First-principles data

Compound & Symmetry & System & Functional & Result \\
\hline
RuPSe & P21/c & - & PET-OMat-S (machine-learned potential) & mean atomic volume 17 A^3/atom \\
(001)-oriented Ba$_3$Sb$_4$O surface & P2$_1$/c, monoclinic & terminated by Ba over Ba and Sb & r²SCAN+rVV10 & surface formation energy 0.5 J m⁻² \\
Pt$_3$AuO$_6$ & Cmmm, orthorhombic & - & r2SCAN meta-GGA & density of states at the Fermi level with spin-orbit coupling 0.15 per eV per atom \\
Ti$_4$Nb$_3$Pd & Pmmm, orthorhombic & neutral palladium-on-niobium antisite defect (PdNb) (site 1 of 2), 32-atom cell & r2SCAN meta-GGA & density of states within about 0.4 eV of the Fermi energy 1.308 states/eV per atom \\